HSE06 gives tetragonal O3W in P4/nmm, no. 129 a conventional cell volume of 111.1 Å³ and a number of atoms in the cell of 8. PBEsol predicts that tetragonal Cu2Ni5Pd in I4/mmm, no. 139 has a unit cell volume of 179.2 Å³ and a number of formula units Z of 2. PBEsol gives BaNi2AsBi in I4mm a cell volume V of 216.7 Å³ and a number of formula units Z of 2. PBEsol predicts that orthorhombic CrCs3F12Ti2 in Amm2, no. 38 has a unit-cell volume (Z = 2) of 636.3 Å³.